Computed values

BeCdSnSiP4 (space group I-4, No. 82) by GLLB-SC -> calculated E_gap 1.46 eV